First-principles data

HSE06 + spin-orbit coupling gives rock-salt ScP in Fm-3m an undoped electrical conductivity over relaxation time at 300 K of 130 ×10¹⁸ per Ω m s, an undoped electrical conductivity over relaxation time at 600 K of 130 ×10¹⁸ per Ω m s and an undoped electrical conductivity over relaxation time at 900 K of 130 ×10¹⁸ per Ω m s. HSE06 + spin-orbit coupling gives Pb$_{2}$Se$_{5}$ in P1, triclinic an undoped electrical conductivity over relaxation time at 300 K of 2.1e-05 ×10¹⁸ per Ω m s, an undoped electrical conductivity over relaxation time at 600 K of 0.023 ×10¹⁸ per Ω m s and an undoped electrical conductivity over relaxation time at 900 K of 0.33 ×10¹⁸ per Ω m s. r2SCAN + spin-orbit coupling gives Cu$_{2}$TiTe$_{3}$ in C2/m, monoclinic (remark: The undoped crystal's own electrons and holes change the coefficient by 10 μV/K or more up to 10²⁰ per cm³ at 300 K, up to 10²⁰ at 600 K and up to 10²⁰ at 900 K, and the second set's often at heavier doping and lower temperature too. Those values hang on the overlap, and on giving electrons and holes the same relaxation time. r2SCAN can close a real gap) an intrinsic conductivity per relaxation time σ/τ at 300 K along the least conductive axis of 0.77 ×10¹⁸ per Ω m s, an intrinsic conductivity per relaxation time σ/τ at 600 K along the least conductive axis of 2.3 ×10¹⁸ per Ω m s and an intrinsic conductivity per relaxation time σ/τ at 900 K along the least conductive axis of 4.5 ×10¹⁸ per Ω m s. r2SCAN + spin-orbit coupling predicts that SrAgP in P63/mmc (remark: The undoped crystal's own electrons and holes change the coefficient by 10 μV/K or more up to 10¹⁸ per cm³ at 600 K and up to 10¹⁹ at 900 K, and the second set's often at heavier doping and lower temperature too. Those values hang on the gap, and on giving electrons and holes the same relaxation time. r2SCAN usually makes a gap too narrow. HSE06 gives these bands a gap of 0.89 eV) has an undoped electrical conductivity over relaxation time at 300 K of 2.5e-05 ×10¹⁸ per Ω m s, an undoped electrical conductivity over relaxation time at 600 K of 0.032 ×10¹⁸ per Ω m s and an undoped electrical conductivity over relaxation time at 900 K of 0.45 ×10¹⁸ per Ω m s.